At the GGA-PBE level, CoCuAl (space group F-43m, No. 216) (remark: another spin order may be lower) shows a net magnetic moment of 0.66 μB/formula unit.
At the optB86b-vdW level, CaOSe (space group P-43m, No. 215) shows a magnetic moment per formula unit of 0.00 μB.
At the PBEsol+SOC level, Ce2Br5 (space group P21/m) shows a net magnetic moment of 2.93 μB per formula unit.
At the LDA level, Sc3CoIrSn (space group I4/mmm, No. 139) shows a magnetic moment of 0.02 μB/formula unit.
At the r²SCAN+rVV10 level, skutterudite CeOs4P12 shows a magnetic moment per formula unit of 0.00 μB.
At the GGA-PBE level, Fe2CS (space group Pmc21) (remark: another spin order may be lower) shows a net magnetic moment of 0.74 μB per formula unit.
At the r²SCAN level, K3MnGa2O6(OH)4 (space group Cm, No. 8) shows a total magnetic moment of 0.00 μB per formula unit.
At the r²SCAN+rVV10 level, Sm4(HO2)(SeO4)4(OH)3 (space group P1) (remark: 4f moments left out) shows a total magnetic moment per formula unit of 0.00 μB.
According to HSE, Magnéli phase V5O9 has a total spin moment of 7.0 μB per formula unit.
At the r²SCAN+U level, K5CuO2(O2) (space group Cc, No. 9) shows a net moment per formula unit of 0.00 μB.
According to r²SCAN, Sc3CS2 (space group R-3m) has a magnetic moment per formula unit of 0.00 μB.
At the r²SCAN level, BaSrCo2O6 (space group P-6m2, No. 187) (remark: the magnetic order is undecided) shows a total spin moment per formula unit of 2.0 μB.
According to r²SCAN, HfAl (space group R-3m, No. 166) (remark: the magnetic order is undecided) has a magnetic moment of 0.03 μB/formula unit.
At the r²SCAN+U level, AgAsO4 (space group C2/c, No. 15) shows a net moment of 0.00 μB/formula unit.
According to r²SCAN+U, Sr2NbMoO6 (space group C2/m, No. 12) has a total spin moment per formula unit of 0.00 μB.
At the r²SCAN level, Y3O5 (space group C2, No. 5) (remark: the magnetic order is undecided) shows a net moment of 0.20 μB/formula unit.
According to PBEsol+SOC, Pr2Co3CuB4 (space group C222, No. 21) (remark: another spin order may be lower) has a total magnetic moment per formula unit of 4.17 μB.
According to AM05, Mn3Si2 (space group R-3m) (remark: another spin order may be lower) has a total spin moment of 2.77 μB per formula unit.
At the r²SCAN level, W3MoNi4Pd4 (space group Pmmm, No. 47) shows a magnetic moment per formula unit of 0.00 μB.
At the r²SCAN level, MnPdCo6 (space group P-6m2, No. 187) (remark: another spin order may be lower) shows a total spin moment of 15.04 μB per formula unit.
At the r²SCAN+rVV10 level, thiospinel CuV2S4 shows a net magnetic moment of 3.00 μB per formula unit.
At the r²SCAN+rVV10 level, TiBr2Cl4 (space group P1, No. 1) shows a total magnetic moment of 0.00 μB per formula unit.
At the PBEsol+SOC level, PtNi3 (space group R-3m, No. 166) shows a magnetic moment of 2.26 μB/formula unit.
According to AM05+SOC, LaCo2Al (space group R-3m, No. 166) (remark: other calculations of this phase find no net moment) has a net magnetic moment of 1.46 μB/formula unit.
According to r²SCAN, Li2CoSe2 (space group Pmma, No. 51) has a net moment per formula unit of 0.00 μB.
At the r²SCAN level, PuAm4O10 (space group I4/mmm, No. 139) shows a total spin moment of 24.0 μB/formula unit.
At the BEEF-vdW level, VSn3Se8 (space group P-3m1, No. 164) (remark: another spin order may be lower) shows a total magnetic moment of 1.28 μB per formula unit.
According to N12, SmCuGe (space group P4/nmm, No. 129) (remark: not the ground state) has a total magnetic moment of 5.76 μB/formula unit.
At the r²SCAN level, TiW4N6 (space group C222_1, No. 20) shows a total magnetic moment of 0.00 μB per formula unit.
According to r²SCAN+U, NiCr2O4 (space group Imma) (remark: the magnetic order is undecided) has a magnetic moment of 0.00 μB/formula unit.
According to r²SCAN+rVV10, V4CN (space group P-3m1, No. 164) has a total magnetic moment per formula unit of 0.00 μB.
At the r²SCAN level, ThB2C2 (space group P4/mbm) shows a magnetic moment of 0.00 μB/formula unit.